DFT-r2SCAN run on monoclinic ScCuSrSe₃ (space group P2₁/m) finished: modulus of elasticity in shear = 31.3 GPa, E = 78.9 GPa, negative ratio of transverse to axial strain = 0.26, density ρ = 5.09 g/cm³, hydrostatic bulk modulus = 53.9 GPa, universal anisotropy factor A_U = 0.53
DFT-r2SCAN run on monoclinic RuInCa₂O₆ (space group C2/m) finished: modulus of elasticity in shear = 63.6 GPa, E = 169 GPa, negative ratio of transverse to axial strain = 0.33, density ρ = 5.30 g/cm³, hydrostatic bulk modulus = 163 GPa, universal anisotropy factor A_U = 0.68